Calculated properties

IrSnTe (space group P21/c) was studied in r2SCAN meta-GGA, where its unit cell volume (12 atoms) equals 273.7 Å³.
Within r2SCAN meta-GGA, Ru4 Si3 Zn1 (space group P4/mmm) is found to have a unit cell volume of 100.0 Å³, a number of formula units Z of 1 and a volume per atom of 12.50 Å³.
Within BLYP, Cu2 Ga3 La1 (space group P6/mmm) is found to have a volume of the unit cell of 114.1 Å³ and a number of formula units Z of 1.
Within r2SCAN meta-GGA, B1 Na3 O3 (space group P6_3/m) is found to have a conventional cell volume (Z = 2) of 167.9 Å³ and a volume per atom of 11.99 Å³.
Au3 In1 Sc2 (space group P-3m1) was studied in PET-OMat-S (machine-learned potential), where its volume of the conventional unit cell (Z = 2) equals 237.2 Å³.
diamond cubic Sn was studied in GFN1-xTB (tight binding), where its volume of the unit cell (8 atoms) equals 275.4 Å³ and its volume per atom equals 34.42 Å³.
Within r2SCAN meta-GGA, Ba1 Hf1 N7 O3 Ti7 (space group I4/mmm) is found to have a unit cell volume of 842.8 Å³ and a number of atoms in the cell of 76.
I1 In1 Mg1 S2 (space group P2/m) was studied in GGA-PBEsol, where its volume of the unit cell (Z = 1) equals 130.9 Å³.
orthorhombic InVO4 was studied in r2SCAN+rVV10, where its unit cell volume equals 320.2 Å³ and its number of formula units Z equals 4.
Co2ZrSi2 (space group I4/mmm) was studied in DFT-LDA, where its volume of the conventional unit cell equals 128.9 Å³ and its number of atoms in the cell equals 10.
Ga1 Hf4 Ni1 (space group I422) was studied in GGA-PBEsol, where its conventional cell volume equals 217.9 Å³ and its number of atoms in the cell equals 12.
Within DFT-LDA, Ag2 Cd1 Sc1 (space group P4mm) is found to have a unit cell volume of 72.23 Å³ and a number of atoms in the cell of 4.
Within GGA-PBE, Al1 Co1 Cu1 (space group F-43m) is found to have a unit cell volume of 170.7 Å³, a number of formula units Z of 4 and a volume per atom of 14.22 Å³.
Within r2SCAN+rVV10, Cs2 F6 Se1 (space group P-3m1) is found to have a cell volume (9 atoms) of 164.7 Å³.
B4 Fe1 Lu1 (space group Pbam) was studied in r2SCAN meta-GGA, where its unit cell volume equals 218.9 Å³ and its number of atoms in the cell equals 24.
Sr2Au (space group Pnnm) was studied in r2SCAN meta-GGA, where its unit cell volume equals 249.3 Å³ and its number of atoms in the cell equals 6.
Within GGA-PBE, MgAl2S4 (space group Fd-3m) is found to have a volume of the conventional unit cell (56 atoms) of 1075 Å³ and a volume per atom of 19.19 Å³.
Na2Te (space group Fm-3m) was studied in r2SCAN+rVV10, where its cell volume V (Z = 4) equals 379.3 Å³.
Within WC, As2 In4 P1 Sb1 (space group P-4m2) is found to have a unit cell volume of 235.0 Å³ and a number of atoms in the cell of 8.
Within HSE06 hybrid DFT, Hf1 Ni1 O3 (space group R3c) is found to have a cell volume V (hexagonal axes) of 336.9 Å³ and a number of atoms in the cell of 30.
Ir1 La1 Sb2 (space group P4/nmm) was studied in r2SCAN meta-GGA, where its unit cell volume equals 200.4 Å³ and its number of atoms in the cell equals 8.
Within GGA-PBEsol, TiPd2Al (space group P63/mmc) is found to have a unit cell volume of 124.6 Å³ and a number of atoms in the cell of 8.
Al1 O2 S1 Y1 (space group P4mm) was studied in r2SCAN+rVV10, where its volume of the unit cell (Z = 1) equals 72.38 Å³.
Ge1 O3 Zn1 (space group C2/c) was studied in r2SCAN meta-GGA, where its unit-cell volume (Z = 8) equals 447.2 Å³ and its volume per atom equals 11.18 Å³.
Within r2SCAN meta-GGA, Ni4 Rh1 (space group I4/m) is found to have a unit cell volume of 113.0 Å³ and a number of atoms in the cell of 10.
Within r2SCAN+rVV10, Tl3Np2PuS6 (space group C2/m) is found to have a unit-cell volume of 648.0 Å³ and a number of atoms in the cell of 24.
Within GGA-PBEsol, Pb3SnSe4 (space group P4/mmm) is found to have a cell volume V (8 atoms) of 222.1 Å³.
Within r2SCAN meta-GGA, Al2 As4 B1 Ga1 (space group Imm2) is found to have a unit cell volume of 332.5 Å³ and a number of formula units Z of 2.
Within PET-OMat-S (machine-learned potential), V7Ni (space group Im-3m) is found to have a volume of the unit cell (16 atoms) of 208.8 Å³.
F6 Mn1 Pt1 (space group R-3) was studied in PET-OMat-S (machine-learned potential) (remark: not the ground state), where its volume of the conventional unit cell (hexagonal axes, 24 atoms) equals 345.8 Å³.
Zn5I2O12 (space group Pn-3) was studied in r2SCAN meta-GGA, where its volume of the unit cell (Z = 2) equals 424.5 Å³ and its volume per atom equals 11.17 Å³.
Within r2SCAN meta-GGA, Ge2 Ni3 Si1 Ti3 (space group P-62m) is found to have a cell volume of 120.8 Å³ and a number of atoms in the cell of 9.